When a substitutional Mg impurity at the Bi site in high-temperature monoclinic bismuth phosphate (growth conditions most conducive to defect formation) is calculated with r²SCAN with HSE06 band edges (remark: further charges may be stable), the E_form (EF at midgap) is 0.83 eV.
When a substitutional O impurity at the P site in MgBeSi2P4 (No. 82) (growth conditions most conducive to defect formation) is calculated with r²SCAN with HSE06 band edges, the E_form (EF at midgap) is 1.91 eV.
When a substitutional Li impurity at the Zn site in ordered Cd0.2Zn0.8Te0.8Se0.2 (No. 44) (Wyckoff position 4d (0, 0.4, 0.03), growth conditions most favorable for the defect) is calculated with r²SCAN+rVV10 with HSE06 band edges, the E_form (EF at midgap) is 0.02 eV.
We ran r²SCAN with HSE06 band edges on a substitutional N impurity at the O site in Sr2ZrO4 (No. 55) (4g site at (0.21, 0.05, 0), under growth conditions most favorable to the defect) (remark: further charges may be stable) and found that its E_form (EF at midgap) is 1.18 eV.